Computed values

orthorhombic SrPbO3 (space group Pnma); r²SCAN; bulk over shear modulus: 2.17; longitudinal sound speed: 5.09 km/s; transverse sound speed: 2.72 km/s; mean sound speed: 3.04 km/s; Debye temperature: 369 K; minimum lattice thermal conductivity: 0.97 W/(m K)
monoclinic Pd₂RuF₈ (space group C2/m); r²SCAN; bulk over shear modulus: 2.83; longitudinal sound speed: 3.74 km/s; transverse sound speed: 1.83 km/s; mean sound speed: 2.06 km/s; Debye temperature: 259 K; minimum lattice thermal conductivity: 0.74 W/(m K)